Calculated properties

| formula | space group | system | functional | remark | result |
|---|---|---|---|---|---|
| ordered Ca₃Sb₁.₅As₀.₅ | P2₁/c | - | r2SCAN+rVV10 | - | shear modulus G 14.6 GPa; E 38.4 GPa; Poisson ratio (ν) 0.32; density 3.39 g cm⁻³; K 34.2 GPa; AU 0.72 |
| La4N2Se3 | Pnma | - | r2SCAN+rVV10 | - | electron mass parallel to the c-axis 1.0 m_e; me*[100] 1.1 m_e; electron effective mass along b 1.1 m_e |
| Sr2Ca6RhAg | Fm-3m | - | r2SCAN | - | net magnetic moment μ 0.08 Bohr magnetons per atom |
| zircon-type NbBO₄ | - | temperature: 300 K | r2SCAN | - | κL ∥ a (within one 100 nm grain) 17 W/(m K); κL ∥ b (within one 100 nm grain) 17 W/(m K); c-axis lattice thermal conductivity of a single 100 nm grain 21 W/(m K) |
| F-43m SiC(100) on Pm-3m Ca3SnO(100) | - | - | r2SCAN+rVV10 | - | ideal work of separation (W_sep) 2.47 J/m2; shortest interatomic distance across the interface 1.60 Å; interfacial dipole shift 3.43 eV |
| ZB indium(III) phosphide | - | hole transport | HSE06 + SOC | - | S (900 K, doping 1e+18 cm⁻³) 676 uV/K; S (900 K, doping 1e+19 cm⁻³) 478 uV/K; S (900 K, doping 1e+20 cm⁻³) 285 uV/K; S (900 K, doping 1e+21 cm⁻³) 118 uV/K |
| TaSnSe₄ | C2/m | ultrathin sheet, 1 layer thick | TASK | doubtful | workfunction 5.12 eV |
| Sr3Ca5 | P4mm | - | r2SCAN | - | logarithmic derivative of the magnetic moment with respect to volume -0.16 |
| Mg₂PbGeN₄ | Pmn2₁ | using the Mg₂SnGeN₄ cell parameters | mBJ | - | calculated lowest direct band-gap energy E_dir 1.900 eV |
| AgPdPtO₄ | Imma | - | r2SCAN | - | n-type DOS effective mass 1.3 m_e; 300 K effective density of conduction-band states NC 3.7e+19 cm^-3; energy of the next same-spin conduction band above the lowest conduction band 0.00 eV; valence-band hole effective mass 4.1 m_e; hole DOS effective mass 4.5 m_e; effective density of states in the valence band at 300 K 2.4e+20 cm^-3 |
| α-boron | - | - | r2SCAN | - | rms atomic displacement of boron per Cartesian direction at 298 K 0.057 Å |
| Ba₉Mg₄N | I4/m | - | r2SCAN | - | net magnetic moment μ 0.00 Bohr magnetons per atom |
| Co₄PtNi₄ | I4/mmm | under uniaxial strain of +2.4% in the [100] direction | SevenNet-l3i5 (machine-learned potential) | - | strain energy per atom 5.060 meV/atom; applied uniaxial stress (σ > 0 for tension) 5.656 GPa |
| Mg5Ga2Sn2 | Cmce | 119Sn Mössbauer spectrum | r2SCAN | - | δIS (Sn, rel. to CaSnO₃ or SnO₂) 2.42 mm/s; quadrupole splitting ΔEQ of Sn 1.43 mm/s; Vzz(Sn) -16.9 ×10²¹ V/m²; Sn-site field-gradient asymmetry parameter 0.38 |
| TaRh3Si | P63/mmc | - | r2SCAN | - | volume 15.2 Å^3/atom |
| CaZn3Sb8O16 | P2 | - | r2SCAN+rVV10 | - | calculated electronic band gap 2.86 eV |
| ordered Mg₀.₅Cd₀.₅Se₂ | P2₁/c | - | a learned potential, on a structure that the potential relaxed and DFT didn't | - | volume after relaxation with a machine-learning interatomic potential instead of DFT 22.88 Å^3/atom; ΔEf with both energy and relaxation from an ML potential instead of DFT -0.762 eV per atom; ML-potential decomposition energy (negative if stable, structure relaxed by the potential and not by DFT) 15 meV/atom |
| Cs3UI6 | P42/m | - | r2SCAN+U | - | net magnetic moment μ 0.30 Bohr magnetons per atom |
| lithium disilicate | Ccc2 | temperature: 600 K | r2SCAN | - | frequency below which phonons contribute 50% of κL in 100 nm grains 101 1/cm; frequency below which phonons contribute 90% of κL in 100 nm grains 411 1/cm |
| Ag3PS4 | Pmn21 | Pt on Ag's site | the study of a defect (r2SCAN, along one configuration coordinate) | - | defect emission linewidth (FWHM) at T = 300 K 0.34 eV; Huang-Rhys factor of the defect 21.6 |
| Mg₂ZrZn₄ | Immm | - | r2SCAN | - | volume-normalised absorption cross-section of a small spherical particle in water over 400–700 nm 13 μm²/μm³; volume-normalised absorption cross-section of a small spherical particle in water over 700–1350 nm 3.8 μm²/μm³ |
| LaIn₂Ge₂ | P-3m1 | - | r2SCAN | - | formation energy per atom -0.46 eV per atom |
| LaMg₃Ir | P2₁/m | - | r2SCAN | - | Bader volume averaged over La sites 24.0 Å³; Bader volume averaged over Mg sites 16.4 Å³; Bader volume averaged over Ir sites 43.5 Å³ |
| Ba3Hf2ZrO9 | P-3m1 | - | r2SCAN | - | shear modulus G 106 GPa; E 263 GPa; Poisson ratio (ν) 0.24; density 7.58 g cm⁻³; K 169 GPa; AU 0.07 |